DFT results

As measured, Ba(OH)2(H2O) (phase not stated) has a density of 3.743 g/cm³ (298 K). When Ba(OH)₂·H₂O [Cm, #8] is calculated with r2SCAN+rVV10, the mass density is 3.80 g/cm3, the decomposition energy ΔE_d (compound minus competing phases) is 32 meV/atom and the energy of cohesion is 4.14 eV atom⁻¹.